Computed values

NaDyO2 [C2/c] was studied in r2SCAN, where its formation energy equals -3.08 eV/atom.

Within mBJ, FeSi-type OsSi [P213] is found to have a calculated excess of the least direct gap over the band gap in mBJ of 0.06 eV.

Within PBE, wurtzite AlN is found to have a mean electron effective mass of 0.30 m_e.

nickeline (NiAs) [P63/mmc] (-1% biaxial strain in the (0001) plane) was studied in PBEsol, where its calculated band gap equals 0.00 eV. In the lab, unstrained NiAs (niccolite, P63/mmc) shows a band gap of 0 eV (metallic, no gap).

Within r2SCAN, Li8AlN [P3m1] is found to have a volume of 18.5 Å³/atom.

Sr$_{2}$Th$_{2}$Cu$_{4}$Si [P$\bar{3}$m1] was studied in r2SCAN, where its density equals 6.43 g/cm³, its energy above competing phases equals 74 meV/atom, its cohesive energy equals 4.20 eV/atom and its states at Fermi level equals 0.57 per eV per atom.

Within PBE, WRu2In [Fm-3m] is found to have a volume of 15.8 Å³/atom.

Within r2SCAN, CsCl-type YZn (ε_[001] = +1.5%, uniaxial) is found to have a phonon-limited resistivity at 300 K of 40.7 μΩ cm. In the lab, unstrained YZn (β' (ordered beta-brass type), Pm-3m) shows a resistivity of 30 μΩ cm (single crystal, 298 K, approximate value).

Rh8IrAg3Zn12 [Cmmm] was studied in r2SCAN, where its bulk modulus equals 172 GPa.

Within r2SCAN, orthorhombic Mo$_{2}$NiB$_{2}$ is found to have a bulk modulus of 315 GPa.

FePd3H [Pm-3m] was studied in r2SCAN, where its calculated band gap equals 0.00 eV.

Within PBE, I [P41212] is found to have a net magnetic moment of 0.00 μB/atom.